DFT results

| formula | symmetry | system | method | result |
|---|---|---|---|---|
| KSrAsO4·8H2O | I4_1md, No. 109 | - | DFT (r2SCAN) | pressure derivative of the band gap 125 meV/GPa; computed V(dE_g/dV) -5.06 eV; computed change in the smallest direct energy gap per unit volumetric strain -5.06 eV; bulk modulus (K) 40.4 GPa |
| MgCd2Se3 | Imm2 | - | r2SCAN+rVV10 | hydrogenic donor binding energy 29.8 meV; hydrogenic donor radius 28.3 angstrom; static relative permittivity ε_r screening a point charge 8.5 |
| Cs2TlCl5 | I4mm, No. 107 | ε_[110] = +0.75%, uniaxial | DFT (r2SCAN) | hole effective mass m_h* harmonically averaged over directions 2.289 mₑ; E(ε) − E(0) 0.005 meV atom⁻¹; uniaxial stress (+ tensile, − compressive) 0.076 GPa |
| MnFeB2 | Pmn2_1, No. 31 | - | DFT (r2SCAN) | stiffness coefficient c44 171 GPa; stiffness coefficient c55 207 GPa; stiffness coefficient c66 205 GPa |